## CaPd6Zn5 intermetallic (No. 65)
r²SCAN results
permittivity at 633 nm (ε1): -7.5
permittivity at 633 nm (ε2): 12

## ScNi2Zn2 intermetallic (No. 12)
r²SCAN results
permittivity at 633 nm (ε1): -1.6
permittivity at 633 nm (ε2): 19

## ordered Mg0.4Zn0.6 (No. 43)
r²SCAN results
permittivity at 633 nm (ε1): -33
permittivity at 633 nm (ε2): 17

## CCaCo2Si (No. 63)
r²SCAN results
permittivity at 633 nm (ε1): 7.3
permittivity at 633 nm (ε2): 19

## Ti4CrAl3 intermetallic (No. 123)
r²SCAN results
permittivity at 633 nm (ε1): 4.1
permittivity at 633 nm (ε2): 23

## BaIr2Ga3 (Cmcm)
r²SCAN results
permittivity at 633 nm (ε1): -6.0
permittivity at 633 nm (ε2): 14

## PtCu2Zn3 (P-3m1)
r²SCAN results
permittivity at 633 nm (ε1): -15
permittivity at 633 nm (ε2): 3.9

## TaPd8 intermetallic (No. 139)
r²SCAN results
permittivity at 633 nm (ε1): -1.3
permittivity at 633 nm (ε2): 27

## CaNb2Al4 (I4/mmm)
r²SCAN results
permittivity at 633 nm (ε1): 2.4
permittivity at 633 nm (ε2): 18

## Cu2Sb3 (R-3c)
r²SCAN results
permittivity at 633 nm (ε1): -29
permittivity at 633 nm (ε2): 23

## SrPtP2 (P2/m)
r²SCAN results
permittivity at 633 nm (ε1): 11
permittivity at 633 nm (ε2): 18

## LaMg2Ru intermetallic (No. 63)
r²SCAN results
permittivity at 633 nm (ε1): -3.2
permittivity at 633 nm (ε2): 19

## LaY2Ni2 (C2/c)
r²SCAN results
permittivity at 633 nm (ε1): -0.76
permittivity at 633 nm (ε2): 21

## IMnO2 (No. 166)
r2SCAN+U results
permittivity at 633 nm (ε1): -1.7
permittivity at 633 nm (ε2): 1.8

## InN2Sc4Si (No. 187)
r²SCAN results
permittivity at 633 nm (ε1): -1.4
permittivity at 633 nm (ε2): 12

## ZrNbSi (zirconium niobium silicide) (No. 139)
r²SCAN results
permittivity at 633 nm (ε1): 0.51
permittivity at 633 nm (ε2): 26

## Au4InP10 (R3m)
r²SCAN results
permittivity at 633 nm (ε1): 16
permittivity at 633 nm (ε2): 6.6

## Ca3PSb (No. 51)
r2SCAN+rVV10 results
permittivity at 633 nm (ε1): 13
permittivity at 633 nm (ε2): 3.1

## La2Ni2Zn intermetallic (No. 71)
r²SCAN results
permittivity at 633 nm (ε1): 0.06
permittivity at 633 nm (ε2): 23

## Ca2Pd3ZnGa4 intermetallic (No. 115)
r²SCAN results
permittivity at 633 nm (ε1): -15
permittivity at 633 nm (ε2): 9.2

## LiY2AlO (P4/mmm)
r²SCAN results
permittivity at 633 nm (ε1): 1.4
permittivity at 633 nm (ε2): 15

## Y4Ir3Cu (P4/mmm)
r²SCAN results
permittivity at 633 nm (ε1): -4.7
permittivity at 633 nm (ε2): 9.8

## MoSi (molybdenum silicide) (No. 198)
r²SCAN results
permittivity at 633 nm (ε1): 6.9
permittivity at 633 nm (ε2): 11

## Sr2TiRuO6 (strontium titanium ruthenium oxide) (No. 123)
r²SCAN results
permittivity at 633 nm (ε1): 7.8
permittivity at 633 nm (ε2): 0.66